First-principles data

PBEsol predicts that ThSnS3 in P21/m has a volume of the conventional unit cell of 240.7 Å³, a number of atoms in the cell of 10 and a volume per atom of 24.07 Å³.
r²SCAN+D4 predicts that Y$_6$PtTe$_5$ in P-3m1 has a unit cell volume of 341.0 Å³, a number of atoms in the cell of 12 and a volume per atom of 28.42 Å³.
r2SCAN gives Ti$_2$Ir$_3$Al$_2$ in R-3m a unit cell volume (hexagonal axes, 21 atoms) of 326.6 Å³.
PBE gives ZrMoN$_2$ in P-3m1 a unit cell volume of 44.45 Å³, a number of formula units Z of 1 and a volume per atom of 11.11 Å³.
HSE06 predicts that Nb$_{11}$Ni in Immm has a unit cell volume (24 atoms) of 414.2 Å³.
PET-MAD-S 1.6 (machine-learned potential) predicts that Cs2AgSbBr6 in I4/mmm has a unit cell volume of 706.7 Å³ and a number of formula units Z of 2.
r2SCAN gives NaMg$_6$GaS$_8$ in Fm-3m a volume of the conventional unit cell of 1139 Å³ and a number of atoms in the cell of 64.
r2SCAN predicts that Pb2MgO5 in Cmcm has a unit cell volume of 465.6 Å³, a number of formula units Z of 4 and a volume per atom of 14.55 Å³.
r²SCAN+rVV10 gives BaAg$_2$Te$_2$ in Pnma a unit cell volume of 593.6 Å³ and a number of formula units Z of 4.
PET-OMat-S (machine-learned potential) gives half-Heusler ErNiBi in F-43m a unit-cell volume of 267.7 Å³, a number of formula units Z of 4 and a volume per atom of 22.31 Å³.
PBEsol predicts that ZnP$_2$ in Pna2$_1$ has a cell volume (12 atoms) of 232.2 Å³.
r2SCAN predicts that Cu$_2$CrO$_5$ in I4$_1$/a has a volume of the conventional unit cell of 370.9 Å³ and a number of atoms in the cell of 32.
r2SCAN predicts that ScAu4 in C2/c has a conventional cell volume of 357.2 Å³ and a number of atoms in the cell of 20.
r2SCAN predicts that GaAl$_5$As$_6$ in Pmm2 has a cell volume (Z = 1) of 274.4 Å³.
PBEsol gives cubic perovskite BaNbO$_3$ a cell volume V of 67.47 Å³ and a number of atoms in the cell of 5.
PET-OMat-S (machine-learned potential) gives galaxite (MnAl$_2$O$_4$) a volume of the conventional unit cell (56 atoms) of 572.3 Å³.
r2SCAN predicts that Ba2Cr3RuAs4 in C2/m has a cell volume V of 898.8 Å³ and a number of atoms in the cell of 40.
HSE06 predicts that gamma-CoV$_2$O$_6$ in P-1 has a unit-cell volume (27 atoms) of 303.5 Å³.
AM05 predicts that BaAu$_3$Ni$_2$ in P6/mmm has a unit cell volume of 110.8 Å³ and a number of atoms in the cell of 6.
MS-PBEl gives AgInSeTe in I2$_1$2$_1$2$_1$ a cell volume V of 500.2 Å³, a number of atoms in the cell of 16 and a volume per atom of 31.26 Å³.
PBE+SOC gives TiGe in I-4m2 a volume of the unit cell (Z = 2) of 69.03 Å³ and a volume per atom of 17.26 Å³.
r²SCAN+rVV10 gives BiOS in I4/mmm a unit-cell volume (12 atoms) of 223.9 Å³ and a volume per atom of 18.66 Å³.
HSEsol gives MgLa$_2$ in Cmcm a cell volume of 397.4 Å³ and a number of formula units Z of 4.
LDA gives Ba3SiO5 in P-43m a unit cell volume of 156.8 Å³, a number of atoms in the cell of 9 and a volume per atom of 17.42 Å³.